Computed values

ordered In₀.₁₂₅Ga₀.₈₇₅As (F4̄3m, no. 216), Ga 2p3/2 XPS peak by DFT-HSE06 → core-level-to-VBM binding energy difference 1113.74 eV
Zr2TiAl (P4/mmm) by DFT-r2SCAN → computed energy band gap 0.0 eV
V₃(PO₄)₄ (C2/c, no. 15) by r2SCAN+U+rVV10 → nearest-neighbour P–O distance 1.45 Å, nearest-neighbour V–O distance 1.74 Å
ordered ZnSe₀.₈₇₅S₀.₁₂₅ (F4̄3m, no. 216) by GW (G0W0 from r2SCAN) → Z factor at the valence band edge 0.78, quasiparticle renormalization factor Z at the CBM 0.81, computed E_gap with SO coupling 2.63 eV
Cs₃GeTe₃ (C2/c, no. 15) by r2SCAN+rVV10 → E_f -1.0 eV per atom
Mg₁₄ZnBi (P6̄m2, no. 187) by DFT-r2SCAN → bulk resistivity times mean free path along the axis where the product is largest 17.7 ×10⁻¹⁶ Ω m²
Na₂Pb₃ThSe₆ (C2/m, no. 12) by r2SCAN+rVV10 → main component Vzz of the EFG tensor at Na -0.142 ×10²¹ V/m², asymmetry parameter η of the Na EFG tensor 0.48, absolute value of eQV_zz/h at the sodium nucleus 0.357 MHz, highest NQR transition frequency for Na 0.185 MHz, main component Vzz of the EFG tensor at Th 6.43 ×10²¹ V/m², asymmetry parameter η of the Th EFG tensor 0.75
Na₂CaCoF₆ (P2₁/c, no. 14) by r2SCAN+U → V/N 13 Å3/atom
La₃Al₄Si₄ (Immm, no. 71) by DFT-r2SCAN → bulk resistivity times mean free path along the axis where the product is largest 21.2 ×10⁻¹⁶ Ω m²
NbPt (P4/nmm, no. 129) by DFT (LDA) → V/N 16 Å3/atom
RbNaScF₅ (C2/c, no. 15) by DFT-r2SCAN → electron band mass 3.50 m_e
Li₂PaO₃ (Cmmm, no. 65) by DFT-r2SCAN → electron density-of-states effective mass 0.63 m_e, effective density of states for electrons at T = 300 K 1.3e+19 cm^-3, E(next same-spin CB) − E(lowest CB) 0.54 eV, hole effective mass mh* 31 m_e, m*_DOS,h 28 m_e, effective density of states in the valence band at 300 K 3.7e+21 cm^-3
RbMgIn₂Cl₅ (Immm, no. 71) by r2SCAN+rVV10 → V/N 29 Å3/atom
CuNbF₆ (R3̄, no. 148) by DFT-r2SCAN → nearest-neighbour Nb–F distance 1.92 Å, nearest-neighbour Cu–F distance 2.13 Å
C₆H₁₂Cl₄N₂O₂Sn (P1̄, no. 2) by r2SCAN+rVV10 → second-order elastic constant C44 5.4 GPa, second-order elastic constant C55 6.8 GPa, second-order elastic constant C66 4.0 GPa, second-order elastic constant C14 1.2 GPa, second-order elastic constant C15 -2.8 GPa, second-order elastic constant C16 -2.0 GPa
TaTi₃C₄ (Pm3̄m, no. 221) by DFT-r2SCAN → bulk modulus B 285 GPa
CaRh₆Ge₃Sb (P6̄m2, no. 187) by DFT-r2SCAN → Im ε_inter at ħω = 0.5 eV 38, Im ε_inter at ħω = 0.75 eV 33, Im ε_inter at ħω = 1 eV 35, Im ε_inter at ħω = 1.25 eV 30, Im ε_inter at ħω = 1.5 eV 25, Im ε_inter at ħω = 2 eV 20
Zr₂Pt₂InSb (I4̄2d, no. 122), temp. 300 K by DFT-r2SCAN → median mean free path of heat carriers 71 nm, median vg (heat carriers) 2.3 km s⁻¹, median phonon scattering time for heat-carrying modes 29 ps
Si₇CGe₆ (R3, no. 146), neutral interstitial F, 28 atoms/cell by SCAN (remark: doubtful) → net spin magnetic moment per cell 0.379 μB, maximum atom-resolved spin moment 0.041 μB
KInP₂S₇ (C2, no. 5) by DFT-r2SCAN → frequency of the most intense Raman mode 397 1/cm, strongest Raman peak area as % of total spectral area 18, differential Raman cross section per unit volume of the strongest line 440 ×10⁻⁹ per cm per sr, Raman scattering efficiency integrated over the whole spectrum 2500 ×10⁻⁹ per cm per sr, average ion-clamped dielectric constant 4.51
In₃GaSbAs₃ (Amm2, no. 38), (100) in-plane biaxial strain of +1.2% by DFT-PBEsol (remark: without LO-TO splitting) → highest-frequency Γ mode without LO–TO splitting 224 1/cm
NiIn₂SnTe (P4/mmm, no. 123) by DFT-HSE06 → computed E_gap with SO coupling 0.00 eV
SrCa₂LaTe₄ (P2/m, no. 10) by r2SCAN+rVV10 → V/N 33 Å3/atom
Ba₂Ga₂As₂P (C2/m, no. 12) by r2SCAN+rVV10 → computed energy band gap 0.0 eV
RuIr₄Ga₅ (P4/mmm, no. 123), 193Ir Mössbauer effect by DFT-r2SCAN → average Mössbauer isomer shift (IS) referenced to iridium metal -1.23 mm/s
Y8In (I4/mmm) by DFT-r2SCAN → bulk resistivity times mean free path along the axis where the product is largest 42.6 ×10⁻¹⁶ Ω m²
Nb2Sn (Cmmm) by SG4 → E_f -0.2 eV per atom
Ba₂Ir₅B₄ (Fmmm, no. 69) by DFT-r2SCAN → shear modulus 99.5 GPa, elastic modulus (E) 252 GPa, Poisson's ratio ν 0.27, calculated density 12.7 g/cm3, bulk modulus 177 GPa, universal anisotropic index 0.22
Bi₂O₃ (Pbcn, no. 60) by r2SCAN+rVV10 → exfoliation energy per unit area 23.0 meV/Å^2, energy cost per atom of exfoliating a layer 78 meV per atom, exfoliation energy for a more favorable stacking order 27.7 meV/Å^2
BiZnO₂F (P2₁/m, no. 11) by r2SCAN+rVV10 shifted to the HSE06 gap → principal refractive index at 589 nm (24° from a) 2.00, b-axis refractive index at 589 nm 2.11, refractive index at 589 nm at 22° to the c axis 2.14
C2/c SrSiO3(100) on I-42m Cu2ZnGeS4(110), fit 2 by r2SCAN+rVV10 → ideal work of separation 0.754 J/m2, shortest film–substrate distance 1.91 Å, dipole potential step across the interface -1.53 eV
Sm₄O₄Se₃ (Amm2, no. 38) by r2SCAN + SOC → Seebeck coefficient at zero doping and 900 K with 1/τ(E) ∝ DOS(E) -699 μV K⁻¹